Formula & Symmetry & Theory & Remark & Result \\
\hline
O4 Sn1 Zn2 & Imma, no. 74 & r2SCAN meta-GGA & - & cell volume V 652.8 Å³; number of formula units Z 8 \\
Au1 Co2 Sn1 & P4/mmm, no. 123 & MACE-MPA-0 (machine-learned potential) & - & volume of the conventional unit cell 58.87 Å³; number of formula units Z 1 \\
Cu3Sc2GaO6 & P63/mcm & r2SCAN+U & - & unit-cell volume (24 atoms) 291.8 Å³ \\
Al1 As3 In5 N1 P1 Sb1 & P1, no. 1 & PET-MAD-S 1.6 (machine-learned potential) & - & volume of the conventional unit cell (12 atoms) 304.6 Å³ \\
Al2 Ba1 O6 Zr1 & R32, no. 155 & GGA-PBEsol & - & unit cell volume (hexagonal axes, Z = 3) 324.8 Å³ \\
As3 Ga2 In1 & Imm2, no. 44 & GGA-PBEsol & - & unit cell volume 297.7 Å³; number of formula units Z 2 \\
Mg3BeAl8O16 & P63mc & r2SCAN meta-GGA & - & cell volume V 510.2 Å³; number of formula units Z 2 \\
As3 P1 Sn2 Zn2 & Pc, no. 7 & r2SCAN+rVV10 & - & unit cell volume 388.3 Å³; number of atoms in the cell 16; volume per atom 24.27 Å³ \\
In2 S2 Se1 & I4$_{1}$md, no. 109 & DFT-LDA & - & volume of the conventional unit cell (Z = 4) 580.5 Å³; volume per atom 29.03 Å³ \\
TiNi6Zn & P-6m2 & SevenNet-l3i5 (machine-learned potential) & - & unit cell volume 92.22 Å³; number of atoms in the cell 8; volume per atom 11.53 Å³ \\
Cl4 Zr1 & P2/c, no. 13 & SevenNet-l3i5+D3(BJ) (machine-learned potential) & - & unit cell volume (Z = 2) 276.6 Å³; volume per atom 27.66 Å³ \\
Hf12Ti35P & Amm2 & r2SCAN meta-GGA & - & volume of the unit cell 1764 Å³; number of formula units Z 2 \\
MgGaAlSeS2Te & P1 & vdW-DF3-opt2 & - & volume of the conventional unit cell 176.5 Å³; number of atoms in the cell 7 \\
Ge1 Mg1 Pb2 S1 Se3 & Pmm2, no. 25 & GGA-PBEsol & - & volume of the conventional unit cell (Z = 1) 193.4 Å³ \\
As1 Nb3 P5 Ta3 & Cm, no. 8 & PET-MAD-S 1.6 (machine-learned potential) & - & volume of the conventional unit cell (24 atoms) 386.6 Å³ \\
Al1 Mn2 Zn1 & P4/mmm, no. 123 & rSCAN & doubtful & unit cell volume (Z = 1) 56.20 Å³ \\
MgCd3S4 & Cmcm & r2SCAN+rVV10 & - & cell volume 814.4 Å³; number of formula units Z 4; volume per atom 25.45 Å³ \\
In5 P4 Sb1 & Cm, no. 8 & r2SCAN+D3(BJ)-ATM & - & unit cell volume 542.2 Å³; number of formula units Z 2; volume per atom 27.11 Å³ \\
Mo1 Ta2 W5 & Pm, no. 6 & HSE03 & - & cell volume V 129.7 Å³; number of formula units Z 1 \\
Ca2ZrO4 & I4/mmm & vdW-DF & - & unit cell volume (Z = 2) 209.9 Å³; volume per atom 15.00 Å³ \\
Hf2 Pd3 Zn1 & C2/m, no. 12 & r2SCAN meta-GGA & - & conventional cell volume 202.9 Å³; number of formula units Z 2 \\
C$_{3}$H$_{3}$N$_{7}$S$_{3}$ & P$\bar{1}$, no. 2 & PET-OMat-S+D3(BJ) (machine-learned potential) & - & unit-cell volume (32 atoms) 434.8 Å³ \\
HfZrO4 & P-4m2 & MS2 & - & cell volume (6 atoms) 66.44 Å³; volume per atom 11.07 Å³ \\
Co2 Ni3 Te1 & P6$_{3}$/m, no. 176 & r2SCAN meta-GGA & - & volume of the unit cell 489.2 Å³; number of formula units Z 6 \\